Simulation summary

At the r2SCAN+U+rVV10 level, KAgMoBr₆ in C2/c shows a VB1–VB2 splitting in the spin channel of the VBM of 0.00 eV.
At the r²SCAN level, Sr₂Fe₃O₃Se₂ in Pbam shows a VB1–VB2 splitting in the spin channel of the VBM of 0.01 eV.
At the r²SCAN level, KMn(SeO₄)₂ in P1̄ shows a VB1–VB2 splitting in the spin channel of the VBM of 1.03 eV.
According to r2SCAN+U, Li₂MgVF₆ in R3 has a VB1–VB2 splitting in the spin channel of the VBM of 0.00 eV.
At the r2SCAN+rVV10 level, Cs3Ac2US6 in C2/m shows a VB1–VB2 splitting in the spin channel of the VBM of 0.01 eV.
At the r2SCAN+U level, Sr₃MnSi₂O₈ in P3̄m1 shows a VB1–VB2 splitting in the spin channel of the VBM of 0.06 eV.
According to r²SCAN, CuMgV₂O₇ in P2/c has a VB1–VB2 splitting in the spin channel of the VBM of 0.00 eV.
At the r2SCAN+U+rVV10 level, HgFeO₃ in P2₁/m shows a VB1–VB2 splitting in the spin channel of the VBM of 0.02 eV.
At the r²SCAN level, LaFeN₃ in C2/m shows a VB1–VB2 splitting in the spin channel of the VBM of 0.05 eV.
According to r²SCAN, EuSnSi₃O₉ in P6̄c2 has a VB1–VB2 splitting in the spin channel of the VBM of 0.00 eV.
At the r²SCAN level, CeAgPa₂O₈ in F222 shows a VB1–VB2 splitting in the spin channel of the VBM of 0.32 eV.
At the r2SCAN+U level, Na3FePd2O6 in P-1 shows a VB1–VB2 splitting in the spin channel of the VBM of 0.15 eV.
According to r2SCAN+U+rVV10, Mn₃SnCl₈ in R3̄m has a VB1–VB2 splitting in the spin channel of the VBM of 0.06 eV.
At the r2SCAN+U+rVV10 level, NaSn2VCl8 in P2/m shows a VB1–VB2 splitting in the spin channel of the VBM of 0.19 eV.
According to r2SCAN+U, Mg₂FeTa₂O₈ in C2/c has a VB1–VB2 splitting in the spin channel of the VBM of 0.00 eV and an energy separation between the spin-up and spin-down valence-band maxima of 1.21 eV.
At the r2SCAN+rVV10 level, KTl₂OsCl₈ in P2/m shows a VB1–VB2 splitting in the spin channel of the VBM of 0.00 eV.
According to r2SCAN+U, V₄O₇F₅ in P1 has a VB1–VB2 splitting in the spin channel of the VBM of 1.02 eV.
At the r²SCAN level, LiMnIO₆ in P312 shows a VB1–VB2 splitting in the spin channel of the VBM of 0.17 eV.
At the r2SCAN+U level, KNaMnSi₄O₁₀ in P1̄ shows a VB1–VB2 splitting in the spin channel of the VBM of 0.83 eV.
According to r2SCAN+U, Co3CrO8 in Cc has a VB1–VB2 splitting in the spin channel of the VBM of 0.06 eV.
At the r²SCAN level, AgBi₂O₄ in P4/ncc shows a VB1–VB2 splitting in the spin channel of the VBM of 0.02 eV.
According to r2SCAN+U+rVV10, Na₃Tl₃MnBr₈ in R3̄m has a VB1–VB2 splitting in the spin channel of the VBM of 0.27 eV.
According to r2SCAN+U, Ra₂Mn(OH)₆ in P2₁/c has a VB1–VB2 splitting in the spin channel of the VBM of 0.58 eV.
At the r²SCAN level, LiLa₂RuO₆ in P2₁/c shows a VB1–VB2 splitting in the spin channel of the VBM of 0.06 eV.
At the r²SCAN level, Ba2CrNpS6 in C2/m shows a VB1–VB2 splitting in the spin channel of the VBM of 0.00 eV.
According to r2SCAN+rVV10, C₄H₁₂ORe in C2/c has a VB1–VB2 splitting in the spin channel of the VBM of 0.00 eV.
According to r²SCAN, Sr2GaIrO6 in P21/c has a VB1–VB2 splitting in the spin channel of the VBM of 0.00 eV.
At the r2SCAN+U+rVV10 level, Fr₂LiMoBr₆ in Fm3̄m shows a VB1–VB2 splitting in the spin channel of the VBM of 0.12 eV.
According to r2SCAN+rVV10, potassium hexabromorhenate(IV) (K₂ReBr₆) in C2/m has a VB1–VB2 splitting in the spin channel of the VBM of 0.10 eV.
According to r²SCAN, CaCrH₅ in Pnma has a VB1–VB2 splitting in the spin channel of the VBM of 0.13 eV.
At the r²SCAN level, CdPa₂NpO₈ in I4̄m2 shows a VB1–VB2 splitting in the spin channel of the VBM of 0.00 eV.
At the r2SCAN+rVV10 level, KPbPuCl₆ in P4₂nm shows a VB1–VB2 splitting in the spin channel of the VBM of 0.00 eV and an energy separation between the spin-up and spin-down valence-band maxima of 1.88 eV.